r²SCAN+rVV10 gives a-Al2O3-ZrO2-K2O-B2O3 (33.3 mol% ZrO2, 14.2 mol% K2O and 11.7 mol% B2O3, balance Al2O3) (remark: a learned potential made the glass) an optical dielectric constant of 2.83 and an εs of 9.52.
r²SCAN+rVV10 gives BaBr8GeSn2 (P2/m) a mh* (15° from c*) of 0.51 m0, a b-axis hole effective mass of 0.58 m0 and a hole mass 15° off the a-axis of 0.65 m0.
DFT (r2SCAN) gives AgAl11O17 (Cmcm) an energy above the convex hull of 44 meV/atom, a cohesive energy of the solid of 6.24 eV atom⁻¹ and a volumetric mass density of 3.67 g/cc.
DFT (r2SCAN) gives BaGe4Sr (Immm) a Drude plasma energy ħΩ_p of 4.61 eV, a root-mean-square Fermi velocity of 7.51 ×10⁵ m/s, a product of resistivity and mean free path of 18.0 ×10⁻¹⁶ Ω m², an ωp,min of 2.80 eV, a maximum plasma frequency of 5.80 eV and a ρ × λ (best axis) of 12.2 ×10⁻¹⁶ Ω m².
DFT-LDA gives AuCdCsTe2 (Cmme) (remark: doubtful: it includes the strain energy of another functional's geometry) a formation energy per atom of -0.49 eV atom⁻¹.
hybrid DFT (HSE06) predicts that the Mo self-interstitial (Mo_i) in La2MoO6 (I41/acd) has an ε(+1/0) − Ev of 3.11 eV, a donor ionization energy (+1/0) of 0.89 eV, an acceptor ionization energy (0/-1) of 3.65 eV and an Ec − ε(0/-1) of 0.35 eV.
r²SCAN+U+rVV10 gives Ag2Br8MnPb (P2/m) a 4d-projected local density of states at the Fermi level per eV per silver atom of 0.50, a 6s-projected local density of states at the Fermi level per eV per lead atom of 0.44, a 6p-projected local density of states at the Fermi level per eV per lead atom of 0.014, a 3d-projected local density of states at the Fermi level per eV per manganese atom of 0.32 and a 4p-projected local density of states at the Fermi level per eV per bromine atom of 0.64.
r²SCAN with HSE06 band edges gives Sr replacing Ag (Sr_Ag) in chalcopyrite silver aluminum sulfide (I-42d) (defect formation energy minimized over growth conditions) (remark: further charges may be stable) a formation energy at the VBM for charge state +1 of -0.05 eV and a formation energy at the VBM for charge state 0 of 3.04 eV.
MACE-MPA-0 (machine-learned potential) gives Ir7Rh2 (P-31m) an elastic stiffness constant C44 of 194.5 GPa, a Hill-averaged Poisson ratio of 0.279, a polycrystalline longitudinal elastic wave velocity vl of 5.866 km/s, a transverse wave speed cT in a polycrystalline solid of 3.247 km/s and a θD^el of 443.8 K.
r²SCAN+rVV10 shifted to the HSE06 gap gives ErSe2Tl (R-3m) an ordinary index no at 589 nm (E ⊥ c) of 2.97 and a nc(589 nm) of 3.12.
r²SCAN+rVV10 gives C23H40N2O5 (P1) a nitrogen 2p occupation number per atom of 3.8 and a centre of gravity of the occupied N 2p states with respect to the top of the valence band of -4.78 eV.
DFT (r2SCAN) gives MgSb2O6 (P42/mnm) an effective mass of holes in the a–b plane of 1.5 m0 and a hole mass parallel to the c-axis of 1.9 m0.
DFT (r2SCAN) predicts that Gd5O24Y11 (P1) has a hole effective mass at 11° from [101] of 4.6 m0, a hole effective mass at 3° from [110] of 6.5 m0 and a hole effective mass at 11° from [011] of 11 m0.
r²SCAN with HSE06 band edges gives Sr on Sn's site in Sr6SnO8 (Fm-3m) a zero-phonon line for electron capture in charge state -1 of 2.26 eV, a reorganization energy for electron capture by the q = -1 defect of 0.76 eV, a mean phonon energy ħω for electron capture at q = -1 of 39 meV, a lower bound to the Huang-Rhys S factor for electron capture at a centre in charge state -1 of 19.5, a classical electron capture barrier for charge state -1 of 0.74 eV and an Eem (radiative e⁻ capture, initial charge -1) of 1.50 eV.
r²SCAN + spin-orbit coupling predicts that KLiSe3Zr (P21/m) has a spin splitting of the valence band of 0.00 meV, a linear-in-k valence-band spin-splitting parameter of 0.00 eV Å, a SOC-induced conduction-band spin splitting of 0.00 meV and a conduction-band spin-splitting coefficient α of 0.00 eV Å.
DFT (r2SCAN) predicts that ScZr3Pt2 (Pmc21) has a worst-axis ρ0λ of 45.4 ×10⁻¹⁶ Ω m².